strontium cyanate (SrC2O2N2) (R3c, rhombohedral) by r2SCAN -> E_form -1.37 eV per atom
CrNa2CsS4 (I-42m, tetragonal) by r²SCAN+rVV10 -> E_form -1.05 eV per atom
La2NiAu2 (C2/m) by r²SCAN+rVV10 -> E_form -0.69 eV per atom
Al9Pt3Mg2 (Cmcm, orthorhombic) by r2SCAN -> E_form -0.63 eV per atom
Mg3Y3LuCo2 (Pm) by PET-OMat-S (machine-learned potential) -> E_form -0.18 eV per atom
Ni12Pt3Co (P4/mmm, tetragonal) by PBEsol -> E_form -0.04 eV per atom
FeZr2N (P2_1/m, monoclinic) by r2SCAN -> E_form -0.89 eV per atom
Sb3AsS6 (P2_1/m, monoclinic) by r²SCAN+rVV10 -> E_form -0.21 eV per atom
FeGa (P4/mmm) by r2SCAN -> E_form -0.10 eV per atom
CdInSbSe (R3m) by PBEsol -> E_form -0.29 eV per atom
AlCu2 (P-3m1, trigonal) by r²SCAN+SOC -> E_form -0.22 eV per atom [measured: AlCu2 (γ): formation enthalpy = -68.9 kJ/mol]
CoPd4Sn5 (P4/mmm) by r2SCAN (remark: doubtful: it includes the strain energy of another functional's geometry) -> E_form -0.14 eV per atom
TlCdAsSe (R3m, rhombohedral) by PET-OMat-S+D3(BJ) (machine-learned potential) -> E_form -0.15 eV per atom
Zn2Y3Ca (P4/mmm, tetragonal) by r2SCAN -> E_form -0.21 eV per atom
Bi4In3Ba2 (Cmce, orthorhombic) by r²SCAN+rVV10 -> E_form -0.56 eV per atom
Sc3CuC2 (P63/mmc) by r2SCAN -> E_form -0.42 eV per atom
Zn5Au7Sc (Imm2, orthorhombic) by r2SCAN -> E_form -0.32 eV per atom
Hf2ZrSe (Cmcm, orthorhombic) by MS2 (remark: doubtful: it includes the strain energy of another functional's geometry) -> E_form -0.68 eV per atom
Mg2CuGa3 (Pmm2) by PET-OMat-S (machine-learned potential) -> E_form -0.13 eV per atom
Na3Au3Bi2 (R-3m) by r²SCAN+rVV10 -> E_form -0.31 eV per atom
C15 NbCo2 (Fd-3m) by vdW-DF3-opt2 -> E_form -0.18 eV per atom [measured: formation enthalpy = -13.7 kcal/mol (298 K)]
AlCo3Si5 (C2/c, monoclinic) by r2SCAN -> E_form -0.38 eV per atom
In3Sc2La (P4/mmm, tetragonal) by PBEsol -> E_form -0.50 eV per atom
Hf3RhS6 (R-3, rhombohedral) by r2SCAN -> E_form -1.54 eV per atom